First-principles data

1. orthorhombic nickel(III) oxide hydroxide (NiO(OH)) (Pnma): r2SCAN+U unit-cell volume 124.0 Å³, number of atoms in the cell 16
2. epsilon-indium(II) selenide (P-6m2): SevenNet-l3i5+D3(BJ) (machine-learned potential) cell volume 238.2 Å³, number of formula units Z 4
3. TbRhSi3 (I4mm): PBE volume of the conventional unit cell (10 atoms) 171.3 Å³
4. tetragonal InLiCsCl5 (P4/nmm): r2SCAN+rVV10 volume of the unit cell (16 atoms) 402.6 Å³
5. tetragonal Sb2SiTe5 (I4/mmm): r2SCAN+rVV10 conventional cell volume (16 atoms) 470.4 Å³
6. TiIn (P4/mmm): r2SCAN volume of the conventional unit cell 37.87 Å³, number of atoms in the cell 2
7. trigonal AuLiTe2 (P3m1): LDA volume of the unit cell (Z = 1) 106.8 Å³
8. monoclinic Hg3MgS4 (C2/m): r2SCAN unit-cell volume 347.3 Å³, number of formula units Z 2
9. monoclinic FrAsSe3 (P2_1): r2SCAN+rVV10 unit-cell volume (Z = 2) 343.4 Å³
10. triclinic C4N5S3 (P-1): r2SCAN+rVV10 volume of the conventional unit cell 325.4 Å³, number of formula units Z 2
11. rhombohedral MoTi3C4 (R-3m): r2SCAN unit cell volume (hexagonal axes, 48 atoms) 485.3 Å³, volume per atom 10.11 Å³
12. B2 LaMg (Pm-3m): r2SCAN conventional cell volume 63.16 Å³, number of atoms in the cell 2